First-principles data

Cs2LiAsO4 (Cmc2_1, orthorhombic) by r2SCAN -> Cv (T = 50 K) 57.6 J/(mol K), Cv (T = 100 K) 93.6 J/(mol K), Cv (T = 200 K) 135.2 J/(mol K), Cv (T = 298 K) 158.4 J/(mol K), Cv (T = 600 K) 185.6 J/(mol K), Cv (T = 1000 K) 194.4 J/(mol K)
Li3RuO4 (P2/c, monoclinic) by r2SCAN -> Cv (T = 50 K) 10.4 J/(mol K), Cv (T = 100 K) 45.6 J/(mol K), Cv (T = 200 K) 114.4 J/(mol K), Cv (T = 298 K) 150.4 J/(mol K), Cv (T = 600 K) 184.8 J/(mol K), Cv (T = 1000 K) 193.6 J/(mol K)
BSeF (P3m1, trigonal) by r2SCAN+rVV10 -> Cv (T = 50 K) 12.6 J/(mol K), Cv (T = 100 K) 27.6 J/(mol K), Cv (T = 200 K) 45.9 J/(mol K), Cv (T = 298 K) 55.2 J/(mol K), Cv (T = 600 K) 67.2 J/(mol K), Cv (T = 1000 K) 71.7 J/(mol K)
Zn2V3O8 (P1) by r2SCAN+U -> Cv (T = 50 K) 30 J/(mol K), Cv (T = 100 K) 88 J/(mol K), Cv (T = 200 K) 186 J/(mol K), Cv (T = 298 K) 240 J/(mol K), Cv (T = 600 K) 298 J/(mol K), Cv (T = 1000 K) 315 J/(mol K)
HoCr6Ge6 (Amm2, orthorhombic) by r2SCAN -> Cv (T = 50 K) 79 J/(mol K), Cv (T = 100 K) 195 J/(mol K), Cv (T = 200 K) 281 J/(mol K), Cv (T = 298 K) 303 J/(mol K), Cv (T = 600 K) 318 J/(mol K), Cv (T = 1000 K) 322 J/(mol K)
cubic dizirconium carbide (Zr2C) by r2SCAN -> Cv (T = 50 K) 9.3 J/(mol K), Cv (T = 100 K) 29.7 J/(mol K), Cv (T = 200 K) 51.0 J/(mol K), Cv (T = 298 K) 60.9 J/(mol K), Cv (T = 600 K) 70.8 J/(mol K), Cv (T = 1000 K) 73.2 J/(mol K)
CaH2P2O7 (C2/c) by r2SCAN -> Cv (T = 50 K) 30 J/(mol K), Cv (T = 100 K) 72 J/(mol K), Cv (T = 200 K) 130 J/(mol K), Cv (T = 298 K) 169 J/(mol K), Cv (T = 600 K) 234 J/(mol K), Cv (T = 1000 K) 266 J/(mol K)
M-yttrium tantalate (YTaO4) (C2/c, monoclinic) by r2SCAN -> Cv (T = 50 K) 16.2 J/(mol K), Cv (T = 100 K) 46.8 J/(mol K), Cv (T = 200 K) 90.0 J/(mol K), Cv (T = 298 K) 112.8 J/(mol K), Cv (T = 600 K) 138.0 J/(mol K), Cv (T = 1000 K) 145.2 J/(mol K)
Zn2Sn3O8 (P6_3mc, hexagonal) by r2SCAN -> Cv (T = 50 K) 39 J/(mol K), Cv (T = 100 K) 99 J/(mol K), Cv (T = 200 K) 195 J/(mol K), Cv (T = 298 K) 248 J/(mol K), Cv (T = 600 K) 302 J/(mol K), Cv (T = 1000 K) 316 J/(mol K)
NiO2 (nickel dioxide) (P6_3mc, hexagonal) by r2SCAN+U+rVV10 -> Cv (T = 50 K) 3.3 J/(mol K), Cv (T = 100 K) 10.5 J/(mol K), Cv (T = 200 K) 31.8 J/(mol K), Cv (T = 298 K) 48.0 J/(mol K), Cv (T = 600 K) 66.3 J/(mol K), Cv (T = 1000 K) 71.7 J/(mol K)
Cu3TaTe2Se2 (Cmm2, orthorhombic) by r2SCAN+rVV10 -> Cv (T = 50 K) 72.8 J/(mol K), Cv (T = 100 K) 140.0 J/(mol K), Cv (T = 200 K) 180.0 J/(mol K), Cv (T = 298 K) 190.4 J/(mol K), Cv (T = 600 K) 197.6 J/(mol K), Cv (T = 1000 K) 198.4 J/(mol K)
Fe3ZnC (R-3m, rhombohedral) by r2SCAN -> Cv (T = 50 K) 20.0 J/(mol K), Cv (T = 100 K) 57.0 J/(mol K), Cv (T = 200 K) 89.0 J/(mol K), Cv (T = 298 K) 103.0 J/(mol K), Cv (T = 600 K) 118.0 J/(mol K), Cv (T = 1000 K) 122.0 J/(mol K)
RuAsP (P2/m, monoclinic) by r2SCAN -> Cv (T = 50 K) 7.5 J/(mol K), Cv (T = 100 K) 30.3 J/(mol K), Cv (T = 200 K) 56.4 J/(mol K), Cv (T = 298 K) 65.4 J/(mol K), Cv (T = 600 K) 72.3 J/(mol K), Cv (T = 1000 K) 73.8 J/(mol K)
YWB4 (Pbam, orthorhombic) by r2SCAN -> Cv (T = 50 K) 9.0 J/(mol K), Cv (T = 100 K) 31.8 J/(mol K), Cv (T = 200 K) 69.6 J/(mol K), Cv (T = 298 K) 97.8 J/(mol K), Cv (T = 600 K) 132.0 J/(mol K), Cv (T = 1000 K) 142.8 J/(mol K)
ordered Cd0.8Zn0.2O (I4, tetragonal) by r2SCAN -> Cv (T = 50 K) 10.8 J/(mol K), Cv (T = 100 K) 24.6 J/(mol K), Cv (T = 200 K) 38.8 J/(mol K), Cv (T = 298 K) 44.0 J/(mol K), Cv (T = 600 K) 48.2 J/(mol K), Cv (T = 1000 K) 49.2 J/(mol K)
G-phase Sc6Co16Si7 by r2SCAN -> Cv (T = 50 K) 78 J/(mol K), Cv (T = 100 K) 316 J/(mol K), Cv (T = 200 K) 563 J/(mol K), Cv (T = 298 K) 644 J/(mol K), Cv (T = 600 K) 702 J/(mol K), Cv (T = 1000 K) 716 J/(mol K)
MnCr2Se4 (C2/m, monoclinic) by r2SCAN -> Cv (T = 50 K) 46.2 J/(mol K), Cv (T = 100 K) 109.9 J/(mol K), Cv (T = 200 K) 152.6 J/(mol K), Cv (T = 298 K) 164.5 J/(mol K), Cv (T = 600 K) 172.2 J/(mol K), Cv (T = 1000 K) 173.6 J/(mol K)
La2ZnIrO6 (P21/c) by r2SCAN -> Cv (T = 50 K) 41 J/(mol K), Cv (T = 100 K) 100 J/(mol K), Cv (T = 200 K) 173 J/(mol K), Cv (T = 298 K) 206 J/(mol K), Cv (T = 600 K) 237 J/(mol K), Cv (T = 1000 K) 245 J/(mol K)
PtSnF6 (C2/m) by r2SCAN+rVV10 -> Cv (T = 50 K) 44.0 J/(mol K), Cv (T = 100 K) 88.8 J/(mol K), Cv (T = 200 K) 139.2 J/(mol K), Cv (T = 298 K) 164.0 J/(mol K), Cv (T = 600 K) 188.8 J/(mol K), Cv (T = 1000 K) 195.2 J/(mol K)
Sr2Ru7O18 (P-1, triclinic) by r2SCAN -> Cv (T = 50 K) 70 J/(mol K), Cv (T = 100 K) 189 J/(mol K), Cv (T = 200 K) 394 J/(mol K), Cv (T = 298 K) 508 J/(mol K), Cv (T = 600 K) 624 J/(mol K), Cv (T = 1000 K) 653 J/(mol K)
MnSn2I6 (P-31m) by r2SCAN+U+rVV10 -> Cv (T = 50 K) 149.4 J/(mol K), Cv (T = 100 K) 199.8 J/(mol K), Cv (T = 200 K) 217.8 J/(mol K), Cv (T = 298 K) 221.4 J/(mol K), Cv (T = 600 K) 224.1 J/(mol K), Cv (T = 1000 K) 224.1 J/(mol K)
BaSrSn (Pnma, orthorhombic) by r2SCAN -> Cv (T = 50 K) 48.9 J/(mol K), Cv (T = 100 K) 66.3 J/(mol K), Cv (T = 200 K) 72.6 J/(mol K), Cv (T = 298 K) 73.8 J/(mol K), Cv (T = 600 K) 74.7 J/(mol K), Cv (T = 1000 K) 74.7 J/(mol K)
orthorhombic perovskite terbium cobaltite (TbCoO3) by r2SCAN+U -> Cv (T = 50 K) 12.0 J/(mol K), Cv (T = 100 K) 33.5 J/(mol K), Cv (T = 200 K) 71.5 J/(mol K), Cv (T = 298 K) 93.5 J/(mol K), Cv (T = 600 K) 115.0 J/(mol K), Cv (T = 1000 K) 121.0 J/(mol K)
NASICON-type silver titanium phosphate (AgTi2(PO4)3) by r2SCAN -> Cv (T = 50 K) 58 J/(mol K), Cv (T = 100 K) 126 J/(mol K), Cv (T = 200 K) 232 J/(mol K), Cv (T = 298 K) 297 J/(mol K), Cv (T = 600 K) 389 J/(mol K), Cv (T = 1000 K) 425 J/(mol K)
SrV10O15 (Cmce) by r2SCAN+U -> Cv (T = 50 K) 47 J/(mol K), Cv (T = 100 K) 156 J/(mol K), Cv (T = 200 K) 372 J/(mol K), Cv (T = 298 K) 489 J/(mol K), Cv (T = 600 K) 601 J/(mol K), Cv (T = 1000 K) 629 J/(mol K)
Sr2CuFeO3S (P4/nmm, tetragonal) by r2SCAN -> Cv (T = 50 K) 41.6 J/(mol K), Cv (T = 100 K) 96.8 J/(mol K), Cv (T = 200 K) 151.2 J/(mol K), Cv (T = 298 K) 173.6 J/(mol K), Cv (T = 600 K) 192.0 J/(mol K), Cv (T = 1000 K) 196.8 J/(mol K)
Sr2Cu2ZnO2Se2 (I4/mmm, tetragonal) by r2SCAN -> Cv (T = 50 K) 76.5 J/(mol K), Cv (T = 100 K) 144.0 J/(mol K), Cv (T = 200 K) 191.7 J/(mol K), Cv (T = 298 K) 207.9 J/(mol K), Cv (T = 600 K) 219.6 J/(mol K), Cv (T = 1000 K) 223.2 J/(mol K)
Li2CrF6 (P2_1/c, monoclinic) by r2SCAN+U -> Cv (T = 50 K) 22.5 J/(mol K), Cv (T = 100 K) 72.0 J/(mol K), Cv (T = 200 K) 144.9 J/(mol K), Cv (T = 298 K) 179.1 J/(mol K), Cv (T = 600 K) 210.6 J/(mol K), Cv (T = 1000 K) 219.6 J/(mol K)
Ti5S8 (C2/m, monoclinic) by r2SCAN -> Cv (T = 50 K) 42 J/(mol K), Cv (T = 100 K) 139 J/(mol K), Cv (T = 200 K) 250 J/(mol K), Cv (T = 298 K) 287 J/(mol K), Cv (T = 600 K) 315 J/(mol K), Cv (T = 1000 K) 321 J/(mol K)
NaSrFeF6 (P212121) by r2SCAN+U -> Cv (T = 50 K) 44.1 J/(mol K), Cv (T = 100 K) 101.7 J/(mol K), Cv (T = 200 K) 168.3 J/(mol K), Cv (T = 298 K) 194.4 J/(mol K), Cv (T = 600 K) 216.0 J/(mol K), Cv (T = 1000 K) 221.4 J/(mol K)
La2Pt2O5 (P42/m) by r2SCAN -> Cv (T = 50 K) 40.5 J/(mol K), Cv (T = 100 K) 87.3 J/(mol K), Cv (T = 200 K) 150.3 J/(mol K), Cv (T = 298 K) 181.8 J/(mol K), Cv (T = 600 K) 212.4 J/(mol K), Cv (T = 1000 K) 219.6 J/(mol K)
Fe2NiSi (F-43m, cubic) by r2SCAN -> Cv (T = 50 K) 10.4 J/(mol K), Cv (T = 100 K) 42.0 J/(mol K), Cv (T = 200 K) 77.2 J/(mol K), Cv (T = 298 K) 88.4 J/(mol K), Cv (T = 600 K) 96.8 J/(mol K), Cv (T = 1000 K) 98.8 J/(mol K)